Computed values

According to r²SCAN, Mg2In6Sn (P-1) has a superconducting gap variation over the Fermi surface (r2SCAN) of 31 %, a clean-limit coherence length (r2SCAN) of 174 nm, an intrinsic London penetration depth calculated with r²SCAN of 44 nm, a r2SCAN-calculated λ × mean-squared phonon energy of 76 meV² and a logarithmic moment ω<sub>log</sub> of the Eliashberg spectral function at the r2SCAN level of 5.3 meV.

At the r²SCAN level, orthorhombic Sc<sub>2</sub>Pt<sub>3</sub>Ga<sub>5</sub> (No. 36) shows a superconducting gap variation over the Fermi surface (r2SCAN) of 34 %, a clean-limit coherence length (r2SCAN) of 330 nm, an intrinsic London penetration depth calculated with r²SCAN of 65 nm, a λ⟨ω²⟩ of 118 meV² and a logarithmic moment ω<sub>log</sub> of the Eliashberg spectral function at the r2SCAN level of 10.1 meV.